Q: What does DFT (r2SCAN) give for Ba₂CaSn₂ [C2/m]?
A: The interband ε2 (3 eV) is 12 and the interband ε2 (5 eV) is 4.9.

Q: What does hybrid DFT (HSE06) give for the Li_Cd defect in CdPtGeO₅ [C2/c] (remark: further charges may be stable)?
A: The transition level above valence band (0/-1) is 0.56 eV and the transition level below conduction band (0/-1) is 1.80 eV.